Compound & Space group & Method & Result \\
\hline
LaY₃Pt₂ & Pmc2₁, No. 26 & r2SCAN & conventional cell volume 313.0 Å³; number of formula units Z 2 \\
RbPd₅Sb₃ & Cmcm, No. 63 & r2SCAN & unit cell volume 784.1 Å³; number of formula units Z 4 \\